First-principles data

TiO2-II (Pbcn), electrons by r²SCAN with spin–orbit coupling -> thermopower at 600 K for a doping level of 1e+18 cm⁻³ -873 uV/K, thermopower at 600 K for a doping level of 1e+19 cm⁻³ -674 uV/K, thermopower at 600 K for a doping level of 1e+20 cm⁻³ -476 uV/K, thermopower at 600 K for a doping level of 1e+21 cm⁻³ -281 uV/K
ordered LaP₀.₅As₀.₅ (#227) by BEEF-vdW (remark: doubtful: it includes the strain energy of another functional's geometry) -> formation energy per atom -1.57 eV atom⁻¹
Zn₃Au₂Pd₄ (#12) by DFT-r2SCAN -> density of states at the Fermi level 0.32 per eV per atom
AlScBi₂O₆ (#14) by DFT-r2SCAN -> stiffness matrix element C44 100 GPa, stiffness matrix element C55 88.8 GPa, stiffness matrix element C66 80.1 GPa, stiffness matrix element C15 -6.6 GPa, stiffness matrix element C25 -4.3 GPa, stiffness matrix element C35 10.9 GPa
MnCaSi (#129) by DFT-HSE06 -> calculated lowest direct bandgap 0.47 eV
MnAg₃F₈ (#148) by r²SCAN+U (remark: without LO-TO splitting) -> maximum zone-center phonon frequency (no LO-TO splitting) 584 cm⁻¹
Fd-3m ZnAl2O4(110) on Fd-3m CoAl2O4(110) by r²SCAN+rVV10 with HSE06 band edges -> VBO (ZnAl₂O₄ relative to CoAl₂O₄) -1.29 eV, CBO (ZnAl₂O₄ relative to CoAl₂O₄) -0.342 eV
PtRuMnTa (#47) by DFT-r2SCAN -> stiffness matrix element C11 366 GPa, stiffness matrix element C12 228 GPa, stiffness matrix element C13 185 GPa, stiffness matrix element C22 306 GPa, stiffness matrix element C23 148 GPa, stiffness matrix element C33 305 GPa